crystal  space group  method  remark  result
CrNa₂CsH₆  Pnnm, no. 58  DFT (r2SCAN)  -  unit cell volume 283.6 Å³; number of formula units Z 2
O'3-sodium nickel oxide  -  hybrid DFT (HSE06)  -  unit cell volume 78.32 Å³; number of formula units Z 2
Sc2InN3  P21/m  DFT (r2SCAN)  -  unit cell volume 142.5 Å³; number of atoms in the cell 12
AgPd₇  Fm-3m, no. 225  DFT-PBEsol  -  unit cell volume 472.7 Å³; number of atoms in the cell 32
Lu2Se3  C2/m  r2SCAN+rVV10  -  unit cell volume (20 atoms) 485.8 Å³
AuPtTaMg  P4/nmm, no. 129  PET-OMat-S (machine-learned potential)  -  unit cell volume 136.1 Å³; number of formula units Z 2; volume per atom 17.01 Å³
Sn₂Cu₅Te₇  C2, no. 5  r2SCAN+rVV10  -  unit cell volume (Z = 2) 771.7 Å³; volume per atom 27.56 Å³
Ni₄PtRuSi₆  Pmm2, no. 25  SevenNet-l3i5 (machine-learned potential)  doubtful: it relaxed to a cell whose proportions differ from the given one's by over 8%  unit cell volume 146.1 Å³; number of formula units Z 1
SnCaTeO₆  P312, no. 149  DFT (r2SCAN)  -  unit cell volume (9 atoms) 121.0 Å³
3R-Lu₂CCl₂  -  rVV10  -  unit cell volume (hexagonal axes) 306.9 Å³; number of formula units Z 3
Cr₄Al₃Mg₄BiS₁₆  P2/m, no. 10  hybrid DFT (HSE06)  -  unit cell volume 547.7 Å³; number of formula units Z 1
Sr₁₁Ba₉O₂₀  P4/mmm, no. 123  DFT (r2SCAN)  -  unit cell volume (40 atoms) 766.0 Å³